Calculated properties

According to DFT-r2SCAN, IrY2B10 (Pbam, no. 55) (remark: metallic, and in good metals electrons carry most of the heat) has a ratio of bulk to shear moduli (K/G) of 1.71, a longitudinal speed of sound of 7.73 km s⁻¹, a transverse wave speed cT of 4.43 km s⁻¹, a Debye sound velocity vD of 4.92 km s⁻¹, a Debye temperature TD of 674 K and a minimum lattice thermal conductivity κ_min of 2.0 W m⁻¹ K⁻¹.

At the r2SCAN with HSE06 band edges level, crystalline Mo3Be/ZrO2, with 7 interfacial O atoms per nm² (remark: a learned potential made the glass; doubtful) shows a p-type SBH of 3.629 eV.

According to DFT-HSE06, W3La2O12 (C2/c, no. 15) has a computed band gap of 5.35 eV.

According to DFT-r2SCAN, AuRh4Ti3 (R-3m, no. 166) has a DOS at EF of 0.61 per eV per atom.